Computed values

* dititanium nitride (Ti2N) (space group P-31m, No. 162), (10-11) facet, 6.5 Å film: PBEsol+DMFT coefficient of the T-linear term in the electronic heat capacity 7.164 mJ/(mol K²)